Q: What does r2SCAN+rVV10 give for AgBiO2 (space group P21/m)?
A: The net moment per formula unit is 0.00 μB.

Q: What does r2SCAN+U give for Sr2InMoO6 (space group P2_1/c)?
A: The M_tot is 1.0 μB per formula unit.

Task: estimate the r2SCAN+U result for Li3Mn2(CO3)3F (space group Cc).
Answer: total spin moment per formula unit 0.00 μB

Q: What does N12 give for K2MnI5Cl (space group I4mm) (remark: another spin order may be lower)?
A: The total spin moment is 3.01 μB per formula unit.

Q: What does PBE give for Nb2RuCo (space group P4/mmm)?
A: The total spin moment per formula unit is 0.00 μB.

Task: estimate the r2SCAN+rVV10 result for Mn2Te2Se (space group P-3m1).
Answer: net moment 3.13 μB/formula unit

Q: What does PBEsol give for PmPd6Bi (space group Fm-3m) (remark: 4f moments left out)?
A: The magnetic moment is 0.00 μB per formula unit.

Q: What does r2SCAN give for Sc5Cu2In4 (space group Pbam) (remark: the magnetic order is undecided)?
A: The magnetic moment per formula unit is 0.27 μB.

Task: estimate the r2SCAN+U+rVV10 result for CaPbBi2Mn4Al2O16 (space group P1).
Answer: total spin moment 0.00 μB per formula unit

Task: estimate the r2SCAN result for LiAc2Ru (space group Fm-3m).
Answer: total spin moment per formula unit 0.00 μB

Q: What does HSE06 give for Fe3SnS2 (space group P6_3/mmc) (remark: another spin order may be lower)?
A: The net magnetic moment is 8.76 μB/formula unit.

Q: What does r2SCAN give for ScTa2C2 (space group R-3m)?
A: The magnetic moment is 0.00 μB/formula unit.

Task: estimate the r2SCAN result for Y4Ga2O (space group I4/mmm).
Answer: net moment 0.00 μB/formula unit

Task: estimate the PBE result for Sc3Al6Si2 (space group C2/m).
Answer: total magnetic moment 0.00 μB per formula unit

Q: What does HSE06 give for thortveitite-type scandium digermanate (space group C2/m)?
A: The total spin moment per formula unit is 0.00 μB.

Task: estimate the r2SCAN result for Cs2Pd9Ge2Si2 (space group P-62m).
Answer: magnetic moment 0.00 μB per formula unit

Q: What does PW91 give for TiCr2MoN4 (space group Pmm2) (remark: doubtful: the smearing may have much effect on the result)?
A: The total magnetic moment per formula unit is 0.00 μB.

Q: What does r2SCAN give for Mn5WO12 (space group Cmmm)?
A: The magnetic moment is 0.00 μB per formula unit.

Task: estimate the r2SCAN+rVV10 result for NbO2 (niobium(IV) oxide) (space group I4_1/amd).
Answer: net moment per formula unit 0.00 μB

Q: What does r2SCAN give for NbCrB (space group Pnma)?
A: The magnetic moment per formula unit is 0.00 μB.

Q: What does r2SCAN give for Sc12Co5Zn (space group Immm)?
A: The total spin moment is 0.00 μB per formula unit.

Q: What does r2SCAN give for Cr2As (space group P4/nmm) (remark: other calculations of this phase find no net moment)?
A: The total spin moment is 5.52 μB/formula unit.

Task: estimate the PBEsol result for CoFe5 (space group Amm2) (remark: doubtful).
Answer: magnetic moment 0.45 μB/formula unit

Q: What does HSE06 give for TlScTe2 (space group R-3m)?
A: The magnetic moment is 0.00 μB/formula unit.